C4H4CdN4O6(100) surface in P21/c, top layer half a plane of O, then N, O, O, O, H, H, half a plane of O and H
functional: r2SCAN+rVV10
perpendicular relaxation of the outermost oxygen atoms away from the slab's central plane: -0.79 Å

VIr3/AlGaSb2(001) metal-semiconductor junction
functional: r2SCAN with HSE06 band edges
remark: this method failed its lab check
Schottky barrier Φn: 0.72 eV
Schottky barrier Φp: 0.13 eV

Rh3Mg2Ge in Cmmm
functional: DFT (r2SCAN)
width of the hyperbolic region: 0.00 eV
⟨ε2^inter⟩ (800–2500 nm): 26

Ir2Y5Ge in I4/mcm
functional: DFT (r2SCAN)
real permittivity ε′ at 633 nm: 1.7
dielectric loss factor ε″ at 633 nm wavelength: 20

Cu3Pt5 in Cmmm
functional: DFT (r2SCAN)
real permittivity ε′ at 633 nm: -17
dielectric loss factor ε″ at 633 nm wavelength: 20

Au2RbPTe4 in I222
functional: WC
E_form: -0.2 eV per atom

Al9Ni2Ba in P6/mmm
functional: DFT (r2SCAN)
EPC constant λ: 0.42
relative contribution of the three lowest phonon branches to λ: 22 %
superconducting Tc: 0.45 K
superconducting Tc from anisotropic theory: 0.48 K
superconducting transition temperature from the McMillan formula: 0.55 K
superconducting transition temperature from the Allen–Dynes formula: 0.56 K

Ga3Zn4Sr2Si in P-4m2
functional: DFT (r2SCAN)
unscreened free-electron (Drude) plasma energy: 5.41 eV
smallest eigenvalue of the unscreened plasma frequency tensor: 4.03 eV
lowest volume plasmon energy Ep: 12.48 eV
Q_LSP (−ε′/ε″) at 633 nm: 0.08
solar absorptivity of the opaque material: 37 %
daylight transmission at 10 nm thickness: 26 %

PdCsCl3 in Pm-3m
functional: r2SCAN+rVV10
closest Pd–Cl contact distance: 2.50 Å
closest Cs–Cl contact distance: 3.53 Å

ordered Zn0.2Cd0.8S0.4Se0.6 in R3m
functional: DFT (r2SCAN)
softest optical mode frequency at q = 0 (negative if unstable): 25.19 cm^-1

In8NiY2 in P4/mmm
functional: DFT (r2SCAN)
plasma frequency ωp: 4.87 eV
√⟨v_F²⟩: 7.33 ×10⁵ m/s
product of resistivity and mean free path: 16.3 ×10⁻¹⁶ Ω m²
min. plasma freq.: 3.59 eV
Drude plasma energy (maximum over directions): 5.39 eV
ρλ along the most favorable axis: 13.6 ×10⁻¹⁶ Ω m²

Ba2Sr3Sn4 in P21/c
functional: DFT (r2SCAN)
zz component of the Ba electric-field-gradient tensor in its principal axis system: 7.51 ×10²¹ V/m²
electric field gradient asymmetry η at the barium nucleus: 0.61
Ba quadrupolar coupling magnitude: 42.8 MHz
frequency of the uppermost Ba NQR line: 22.7 MHz

ordered YCu2Ga1.5Al0.5 in P-4m2
functional: DFT (r2SCAN)
real permittivity ε′ at 633 nm: -8.7
dielectric loss factor ε″ at 633 nm wavelength: 8.2

Na4YbSi2Te6 in C2
functional: r2SCAN+rVV10
Si–Si nearest-neighbor distance: 2.34 Å
closest Si–Te contact distance: 2.52 Å
closest Yb–Te contact distance: 3.14 Å
closest Na–Te contact distance: 3.16 Å

AlPSe3 in R3
functional: DFT-LDA
effective mass of electrons: 0.28 m0

Y3LuO6 in C2, fluorine substituting for oxygen, Wyckoff position 4c at (0.1, 0.41, 0.49), growth conditions giving the defect its lowest formation energy
functional: r2SCAN with HSE06 band edges
formation energy in the +1 charge state with the Fermi level at the valence band maximum: -4.18 eV